formula; space group; functional; remark; result
Sn13C; Imm2; PET-OMAD-S (machine-learned potential); -; "unit cell volume 876.7 Å³; number of formula units Z 2; volume per atom 31.31 Å³"
Ba₂AuS₂Br; R3̄m, no. 166; GAM; -; unit cell volume (hexagonal axes, Z = 3) 709.7 Å³
HfMoN₂; Pmm2, no. 25; SevenNet-0 (machine-learned potential); -; unit-cell volume (Z = 1) 43.49 Å³
InB₂P₂As; I4̄m2, no. 119; PBEsol; -; cell volume (Z = 2) 193.6 Å³
InAl₄AsSb₃P; Cm, no. 8; r²SCAN; -; "unit-cell volume 544.4 Å³; number of formula units Z 2"
Sc₅As₄Te; P6₃/mmc, no. 194; r2SCAN+rVV10; -; "unit cell volume 424.2 Å³; number of atoms in the cell 20"
YScO2S; P4mm; WC; -; unit-cell volume (5 atoms) 83.07 Å³
RhNiSi2Ge2; Cm; MACE-MPA-0 (machine-learned potential); -; unit cell volume (12 atoms) 187.6 Å³
K₂CdTiO₄; I4̄, no. 82; r2SCAN+D3(BJ)-ATM; -; "unit-cell volume (Z = 2) 271.7 Å³; volume per atom 16.98 Å³"
In4Ga2PSb5; P3m1; PET-OMat-S (machine-learned potential); -; unit cell volume (12 atoms) 392.0 Å³
Bi8Se3S; P3m1; GFN1-xTB (tight binding); doubtful: it relaxed to a cell whose proportions differ from the given one's by over 8%; "conventional cell volume 334.8 Å³; number of atoms in the cell 12; volume per atom 27.90 Å³"
V₃Rh₃Co₂; Immm, no. 71; PET-OMat-S (machine-learned potential); -; unit-cell volume (Z = 2) 205.7 Å³
CaCu₃B; P4mm, no. 99; HSE06; -; "unit-cell volume 71.47 Å³; number of formula units Z 1; volume per atom 14.29 Å³"
Ba₂Ti₂Nb₃O₉; P4/mmm, no. 123; r²SCAN; -; unit cell volume (Z = 1) 207.5 Å³
SrFe7O12; Im-3; MACE-MPA-0 (machine-learned potential); -; unit-cell volume (Z = 2) 435.5 Å³
InAl2GaAs2P2; Pmm2; PET-OMat-S (machine-learned potential); -; "unit cell volume 187.7 Å³; number of formula units Z 1"
Si₃Ge₂Sn; P3m1, no. 156; PBEsol; -; unit-cell volume (6 atoms) 138.3 Å³
Ca3Mg2O2N2; R-3m; HSE06; -; "unit-cell volume (hexagonal axes) 362.1 Å³; number of formula units Z 3; volume per atom 13.41 Å³"
Ba2LuPO6; Fm-3m; PBEsol; -; "unit cell volume (Z = 4) 496.9 Å³; volume per atom 12.42 Å³"
NiRuCu3; Imm2; r²SCAN; -; conventional cell volume (10 atoms) 117.4 Å³
SrMgAu₂Sn₂; P3̄m1, no. 164; r²SCAN; -; "volume of the conventional unit cell (6 atoms) 144.6 Å³; volume per atom 24.10 Å³"
Nowotny–Juza LiMgAs; -; PBEsol; -; "cell volume V 234.1 Å³; number of atoms in the cell 12"
RbNaTeF₆; P312, no. 149; r²SCAN; -; volume of the unit cell (9 atoms) 177.7 Å³
NaLi2N9; C2/m; r²SCAN; -; "cell volume 283.3 Å³; number of formula units Z 2; volume per atom 11.80 Å³"